Calculated properties

Lu2Co12P7 (P-6) was studied in r²SCAN, where its unit cell volume equals 243.0 Å³ and its number of atoms in the cell equals 21.
Ta3Pt (Pm-3n) was studied in EAM (force field), where its unit cell volume equals 145.0 Å³ and its number of formula units Z equals 2.
Within PET-OMat-S (machine-learned potential), Mo2ZrTiN4 (Pmm2) is found to have a volume of the unit cell of 83.72 Å³, a number of formula units Z of 1 and a volume per atom of 10.46 Å³.
Within r2SCAN+U, FeSc3O6 (R3) is found to have a unit cell volume (hexagonal axes, Z = 6) of 678.0 Å³.
Li2HfI6 (P-31m) was studied in r2SCAN+rVV10, where its unit cell volume (9 atoms) equals 296.6 Å³ and its volume per atom equals 32.95 Å³.
Li2CdPbO4 (Cmmm) was studied in r²SCAN, where its cell volume equals 183.2 Å³ and its number of formula units Z equals 2.
Within r²SCAN, Mo4Cr3WMn4Al4 (P-43m) (remark: doubtful) is found to have a unit cell volume (Z = 1) of 232.6 Å³.
Within MACE-MPA-0 (machine-learned potential), anti-rutile Ti2N is found to have a cell volume (Z = 2) of 73.86 Å³.
Within r²SCAN, half-Heusler HfIrAs (F-43m) is found to have a conventional cell volume (12 atoms) of 226.8 Å³.
Within GGA-PBEsol, β-Zn2V2O7 (C2/m) is found to have a unit cell volume of 264.0 Å³ and a number of atoms in the cell of 22.
Within r²SCAN, CaIrGe (P4/nmm) is found to have a unit cell volume of 121.4 Å³ and a number of atoms in the cell of 6.
LiIn2AsS2 (I-4m2) was studied in PET-MAD-S 1.6+D3(BJ) (machine-learned potential), where its unit cell volume (12 atoms) equals 289.1 Å³.
GeAs4STe6 (P-3m1) was studied in r2SCAN+rVV10, where its unit cell volume equals 321.2 Å³ and its number of atoms in the cell equals 12.
α-RbN3 was studied in OFR2, where its cell volume equals 289.1 Å³ and its number of formula units Z equals 4.
hcp Zn (P63/mmc) was studied in GGA-PBEsol, where its volume of the unit cell equals 28.29 Å³ and its number of atoms in the cell equals 2.
LaAuO3 (Pm-3m) was studied in r²SCAN, where its cell volume equals 70.59 Å³ and its number of formula units Z equals 1.
Within HSE, TaWRu4Ir2 (C2/m) is found to have a unit cell volume of 227.0 Å³, a number of formula units Z of 2 and a volume per atom of 14.19 Å³.
Within GGA-PBEsol, Ru2Ir3Ag (P4/mmm) is found to have a unit cell volume (6 atoms) of 85.38 Å³.
Within r2SCAN+U, Cr2O2F3 (C2/c) is found to have a conventional cell volume (Z = 4) of 287.6 Å³.
Within r²SCAN, Tl2AgBrCl2 (Cmmm) is found to have a volume of the conventional unit cell (Z = 2) of 348.7 Å³ and a volume per atom of 29.06 Å³.
Within GGA-PBEsol, Pb2BiPO6 (P4/mmm) is found to have a unit cell volume (Z = 1) of 140.2 Å³.
CaSnTe2 (P4/mmm) was studied in vdW-DF3-opt2, where its unit cell volume (4 atoms) equals 127.4 Å³.
KFe12Ge6 (P-62m) was studied in r²SCAN, where its unit-cell volume (Z = 1) equals 291.8 Å³ and its volume per atom equals 15.36 Å³.
GaAl3P3As (Cm) was studied in PET-MAD-S 1.6+D3(BJ) (machine-learned potential), where its cell volume equals 331.6 Å³, its number of atoms in the cell equals 16 and its volume per atom equals 20.73 Å³.